First-principles data

Compound	Space group	Theory	Unit-cell volume (Z = 2) [Å³]
InPS$_4$	I$\bar{4}$	HSE06 hybrid DFT	305.3